First-principles data

Formula, Space group, Theory, Result
FePtPdCu, "I-4m2, tetragonal", EAM (force field), unit cell volume 103.8 Å³; number of formula units Z 2; volume per atom 12.98 Å³
C5H5NO3S, P21/c, r2SCAN+D3(BJ), unit cell volume (Z = 4) 570.5 Å³; volume per atom 9.508 Å³
NbPO5, P42/m, DFT-r2SCAN, volume of the conventional unit cell (28 atoms) 297.1 Å³
Li3TeF, "Pm-3m, cubic", r2SCAN+rVV10, unit cell volume 72.90 Å³; number of atoms in the cell 5; volume per atom 14.58 Å³
Mg3Hg2Se3Te2, "Cm, monoclinic", DFT-r2SCAN, volume of the conventional unit cell 601.0 Å³; number of formula units Z 2
Be3Sb2P4, R-3m, r2SCAN+rVV10, unit cell volume (hexagonal axes) 476.0 Å³; number of atoms in the cell 27
chalcopyrite CuBSe2, -, PET-MAD-S 1.6 (machine-learned potential), volume of the unit cell 270.7 Å³; number of atoms in the cell 16
B2 rhodium aluminide, "Pm-3m, cubic", HSEsol, volume of the conventional unit cell (Z = 1) 25.70 Å³
InGaAl3P5, "Imm2, orthorhombic", PET-MAD-S 1.6 (machine-learned potential), unit cell volume (20 atoms) 428.7 Å³
Cr2In, I4/mmm, SevenNet-l3i5 (machine-learned potential), volume of the conventional unit cell (6 atoms) 86.97 Å³; volume per atom 14.49 Å³
ZrTiNi2Ge2, Pmn21, DFT-PBEsol, unit cell volume 172.9 Å³; number of formula units Z 2
NiCu4P2, "R-3m, rhombohedral", r2SCAN+rVV10, "unit-cell volume (hexagonal axes, 42 atoms) 520.8 Å³"
Li2TiGeO5, P4/nmm, DFT-r2SCAN, unit cell volume (18 atoms) 193.1 Å³
CsV4Se8O24Cl, I4, r2SCAN+U, volume of the unit cell 1186 Å³; number of formula units Z 2; volume per atom 15.60 Å³
AgCu8, "R-3, rhombohedral", MACE-MPA-0 (machine-learned potential), unit cell volume (hexagonal axes) 344.4 Å³; number of formula units Z 3
Ba2RuZn3As4, "C2/m, monoclinic", DFT-r2SCAN, unit cell volume (Z = 4) 904.8 Å³; volume per atom 22.62 Å³
BaCa3CdTe5, "Cm, monoclinic", BEEF-vdW, unit cell volume 707.5 Å³; number of formula units Z 2
Na3Mg2TaO6, "C2/m, monoclinic", DFT-r2SCAN, conventional cell volume 262.1 Å³; number of atoms in the cell 24
PtAl7, "P2/m, monoclinic", MACE-MPA-0 (machine-learned potential), unit cell volume (8 atoms) 126.4 Å³
InCu, "P6_3/mmc, hexagonal", DFT-PBEsol, volume of the unit cell 73.06 Å³; number of atoms in the cell 4; volume per atom 18.26 Å³
wurtzite indium monoarsenide, "P6_3mc, hexagonal", MACE-MPA-0 (machine-learned potential), cell volume V 118.9 Å³; number of formula units Z 2
HfPbGe2O8, "P2/m, monoclinic", PET-OMat-S (machine-learned potential), cell volume V 140.4 Å³; number of formula units Z 1
KIrS2, P-3m1, GAM, unit cell volume (Z = 1) 82.78 Å³
InY2AlN4, I-4, vdW-DF3-opt2, cell volume V 245.1 Å³; number of atoms in the cell 16; volume per atom 15.32 Å³
HfNb2Te6, "P-31m, trigonal", vdW-DF-cx, volume of the conventional unit cell (9 atoms) 238.1 Å³
Tl3GaF6, "R-3, rhombohedral", DFT-PBE, "cell volume (hexagonal axes, 30 atoms) 576.3 Å³"
B11 TiAu, -, MACE-MPA-0 (machine-learned potential), conventional cell volume 67.37 Å³; number of atoms in the cell 4
In2AlN3, "Cmc2_1, orthorhombic", PW91, unit cell volume 335.0 Å³; number of atoms in the cell 24
HfTiI8, "P2, monoclinic", PBE+D3(BJ), volume of the unit cell (10 atoms) 381.2 Å³
SbGaCl6, "R-3, rhombohedral", DFT-r2SCAN, "unit cell volume (hexagonal axes, 24 atoms) 586.8 Å³"
NdTe2, P4/nmm, AM05, unit cell volume 178.1 Å³; number of atoms in the cell 6; volume per atom 29.69 Å³
KAg3ZrSe2S2, "Cmm2, orthorhombic", DFT-r2SCAN, volume of the conventional unit cell 502.9 Å³; number of atoms in the cell 18